| formula | space group | functional | depth of the Ce³⁺ 5d level below the conduction band minimum [eV] |
|---|---|---|---|
| LaLuO2F2 | No. 13 | PBEsol ΔSCF | 0.37 |